First-principles data

According to RPA+ on r2SCAN's orbitals, Ge migration by the interstitial mechanism in SiC (3C, charge 0) (remark: r2SCAN's gap at that k-point is only 0.19 eV in one structure, and the RPA is unsure at small gaps; r2SCAN's own value at that k-point differs by 0.56 eV from that with the cell's usual sampling, so the defect's levels disperse or its state differs; this method missed its lab check) has a ΔEm for three-dimensional migration of 1.87 eV.